Formula  Symmetry  Theory  Remark  Result
cubic Cs2CdNiF6  Fm-3m  HSE06 hybrid DFT  not the ground state  volume of the unit cell (Z = 4) 656.4 Å³; volume per atom 16.41 Å³
tetragonal ordered Si0.75Ge0.25S2  I-42m  r2SCAN+D3(BJ)  -  volume of the unit cell (24 atoms) 505.5 Å³
tetragonal ErMn2Ge2  I4/mmm  r2SCAN+rVV10  -  volume of the unit cell 175.5 Å³; number of formula units Z 2
FePd2Ni  I4/mmm  DFT (PBEsol)  -  volume of the unit cell 103.2 Å³; number of atoms in the cell 8
hexagonal Ca3Ag3As2P  P-6  DFT (PBEsol)  -  volume of the unit cell (Z = 1) 181.3 Å³
trigonal RuAl5  P-3m1  MS0  -  volume of the unit cell 93.47 Å³; number of atoms in the cell 6
orthorhombic SnSi5C6  C222  PET-OMAD-S (machine-learned potential)  -  volume of the unit cell 267.4 Å³; number of atoms in the cell 24
K3Na(SO4)2  P-3m1  HSE06 hybrid DFT  -  volume of the unit cell 209.0 Å³; number of atoms in the cell 14; volume per atom 14.93 Å³
tetragonal PbZnTe2  P4/mmm  DFT (PBEsol)  -  volume of the unit cell (4 atoms) 113.4 Å³
tetragonal CdHg4S5  I-4m2  DFT (PBE)  -  volume of the unit cell 536.8 Å³; number of formula units Z 2
monoclinic CoTe2  C2/m  r2SCAN+rVV10  -  volume of the unit cell 390.1 Å³; number of atoms in the cell 18
tetragonal ZrNbN2  P4/mmm  RPBE  -  volume of the unit cell 46.61 Å³; number of atoms in the cell 4; volume per atom 11.65 Å³
trigonal HfNb5N6  P-31m  MACE-MPA-0 (machine-learned potential)  -  volume of the unit cell 133.3 Å³; number of atoms in the cell 12
trigonal CeAl2Ge2  P-3m1  r2SCAN meta-GGA  -  volume of the unit cell (5 atoms) 109.1 Å³; volume per atom 21.82 Å³
Y6TeSe5  C2/m  r2SCAN+rVV10  -  volume of the unit cell 589.4 Å³; number of formula units Z 2
cubic NaSrHfBiO6  F-43m  AM05  -  volume of the unit cell 557.6 Å³; number of atoms in the cell 40
monoclinic Zn2Sn2As3P  C2  r2SCAN+rVV10  -  volume of the unit cell 388.3 Å³; number of formula units Z 2
Ba4Cu3Al  Pmm2  r2SCAN meta-GGA  -  volume of the unit cell 264.2 Å³; number of atoms in the cell 8; volume per atom 33.03 Å³
monoclinic Cs2NiAtO6  C2/m  r2SCAN+U  -  volume of the unit cell (20 atoms) 388.6 Å³
orthorhombic ordered Ba0.5Ca0.5Sn  Pmmn  r2SCAN meta-GGA  -  volume of the unit cell (8 atoms) 280.4 Å³; volume per atom 35.05 Å³
CaAgSeBr  R-3m  r2SCAN+rVV10  -  volume of the unit cell (hexagonal axes, 24 atoms) 631.4 Å³; volume per atom 26.31 Å³
Ir2NiSn  P4/mmm  optB88-vdW  -  volume of the unit cell (4 atoms) 61.01 Å³
monoclinic AlIn3P3Sb  Pm  r2SCAN meta-GGA  -  volume of the unit cell 211.0 Å³; number of atoms in the cell 8; volume per atom 26.38 Å³
Sr3Zn2Ge2  Immm  r2SCAN meta-GGA  -  volume of the unit cell (14 atoms) 393.3 Å³; volume per atom 28.09 Å³
tetragonal Ru3ZnSi2  P4/mmm  r2SCAN meta-GGA  -  volume of the unit cell 76.14 Å³; number of atoms in the cell 6; volume per atom 12.69 Å³
tetragonal Mn2RhAuSb2  P-4m2  mBEEF  -  volume of the unit cell 119.3 Å³; number of formula units Z 1
orthorhombic CdHg2S3  Cmc2_1  DFT (PBEsol)  -  volume of the unit cell 603.3 Å³; number of atoms in the cell 24; volume per atom 25.14 Å³
tetragonal MoO3  P4/ncc  DFT (PBEsol)  -  volume of the unit cell (Z = 4) 215.4 Å³
monoclinic Ba2N2Cl  C2/c  r2SCAN+rVV10  -  volume of the unit cell (Z = 4) 462.6 Å³; volume per atom 23.13 Å³
orthorhombic Al4GaP3Se3  Pmm2  HSEsol  -  volume of the unit cell (11 atoms) 241.7 Å³
rhombohedral Al2PSb  R3m  PET-OMat-S (machine-learned potential)  -  volume of the unit cell (hexagonal axes) 303.2 Å³; number of formula units Z 3
tetragonal MoVN2  P4/mmm  DFT (PBEsol)  -  volume of the unit cell 36.87 Å³; number of formula units Z 1